Simulation summary

Crystal & Symmetry & Functional & Remark & Formation energy [eV per atom] \\
\hline
tetragonal Ag3Zr2 & I4/mmm & GAM & - & 0.17 \\
orthorhombic Pb2SiS4 & Ama2 & DFT-PBEsol & - & -0.63 \\
monoclinic Ni2GeO6 & C2/m & DFT-PBEsol & doubtful: it includes the strain energy of another functional's geometry & -1.02 \\
rhombohedral BaB2GeO6 & R-3 & DFT-HSE06 & - & -2.46 \\